When Ba2Sr2MnFeTaWO12 (R3) is calculated with DFT (r2SCAN), the volume of the conventional unit cell (hexagonal axes, Z = 3) is 790.2 Å³.
When ZB GaAs is calculated with DFT (PBE), the cell volume (8 atoms) is 189.9 Å³ and the volume per atom is 23.74 Å³.
When Tl5SbO5 (No. 36) is calculated with DFT (r2SCAN), the volume of the conventional unit cell (Z = 8) is 1793 Å³.
We ran DFT (r2SCAN) on Cu2PdF8 (No. 14) and found that its cell volume V is 275.0 Å³, its number of formula units Z is 2 and its volume per atom is 12.50 Å³.
We ran DFT (LDA) on RuFe3C4 (R3) and found that its volume of the unit cell (hexagonal axes) is 206.0 Å³ and its number of formula units Z is 3.
When PdNiGe2 (No. 11) is calculated with DFT (PBEsol), the volume of the unit cell is 115.9 Å³ and the number of formula units Z is 2.
We ran DFT (PBEsol) on Co3Ni2Si5 (P4/mmm) and found that its unit cell volume is 106.2 Å³ and its number of formula units Z is 1.
When NaSmUO5 (P21/c) is calculated with DFT (r2SCAN), the volume of the unit cell is 937.0 Å³ and the number of formula units Z is 8.
When SrMn2P2 (P-3m1) is calculated with PET-OMat-S (machine-learned potential), the unit cell volume (Z = 1) is 91.00 Å³.
When Hg4CdSe2Te3 (No. 160) is calculated with GAM, the cell volume (hexagonal axes) is 1096 Å³ and the number of formula units Z is 3.
We ran PET-OMAD-S (machine-learned potential) on NiAs-type SnCu and found that its unit cell volume (Z = 2) is 72.98 Å³.
We ran DFT (r2SCAN) on Sc3SiTe2 (No. 139) and found that its unit cell volume (12 atoms) is 289.3 Å³.
We ran MACE-MPA-0 (machine-learned potential) on BaPd2Si (No. 59) and found that its volume of the unit cell (Z = 2) is 188.1 Å³.
We ran DFT (PBEsol) on Zr2Pt (No. 71) and found that its volume of the unit cell is 116.2 Å³ and its number of formula units Z is 2.
We ran DFT (PBEsol) on Mg5CdLa8Ge2 (No. 139) and found that its unit cell volume is 909.8 Å³, its number of formula units Z is 2 and its volume per atom is 28.43 Å³.
When MnRuGa2 (No. 123) is calculated with PET-OMat-S (machine-learned potential), the unit cell volume (Z = 1) is 56.02 Å³.
We ran rev-vdW-DF2 on Nb2W2S3Se4Te (No. 8) and found that its unit cell volume is 501.6 Å³, its number of formula units Z is 2 and its volume per atom is 20.90 Å³.
We ran DFT (r2SCAN) on CaCdBe(SO4)F4 (I-4m2) and found that its cell volume is 289.4 Å³ and its number of formula units Z is 2.
We ran r2SCAN+rVV10 on C12H12BN8Tl (No. 2) and found that its volume of the conventional unit cell (Z = 2) is 693.6 Å³ and its volume per atom is 10.20 Å³.
When ordered Sn0.25Si0.25Ge0.5 (No. 25) is calculated with DFT (PBE), the unit cell volume is 104.2 Å³, the number of atoms in the cell is 4 and the volume per atom is 26.05 Å³.
When WMoO6 (Pmn21) is calculated with rev-vdW-DF2, the volume of the conventional unit cell (16 atoms) is 203.8 Å³ and the volume per atom is 12.74 Å³.
We ran PET-MAD-S 1.6 (machine-learned potential) on MgZr3C (Pm-3m) and found that its cell volume is 96.72 Å³ and its number of atoms in the cell is 5.
When NbCuZn (Cmcm) is calculated with hybrid DFT (HSE06), the volume of the conventional unit cell (Z = 4) is 175.4 Å³ and the volume per atom is 14.61 Å³.
When VAu7 (No. 225) is calculated with DFT (r2SCAN), the cell volume is 555.5 Å³ and the number of atoms in the cell is 32.
We ran DFT (PBE) on InScAl2O6 (No. 14) and found that its unit cell volume (20 atoms) is 225.1 Å³ and its volume per atom is 11.26 Å³.
When MgO (Fm-3m) is calculated with PBEsol+D3, the cell volume is 73.62 Å³ and the number of atoms in the cell is 8.
We ran DFT (r2SCAN) on Li10AuN3 (No. 187) and found that its unit-cell volume (Z = 1) is 176.7 Å³ and its volume per atom is 12.62 Å³.
We ran DFT (PBEsol) on La3Bi6SbAs2 (C2/m) and found that its unit-cell volume (Z = 2) is 668.9 Å³.
We ran SevenNet-l3i5 (machine-learned potential) on alpha-Ge and found that its cell volume V (8 atoms) is 190.1 Å³ and its volume per atom is 23.76 Å³.
When Nb4PdPt8Au2 (No. 8) is calculated with DFT (r2SCAN), the unit cell volume (60 atoms) is 958.8 Å³ and the volume per atom is 15.98 Å³.
We ran DFT (PBEsol) on orthorhombic SrPbO3 (No. 62) and found that its unit cell volume is 293.8 Å³ and its number of formula units Z is 4.
We ran DFT (LDA) on RbCO3 (No. 167) and found that its cell volume V (hexagonal axes, 30 atoms) is 548.6 Å³.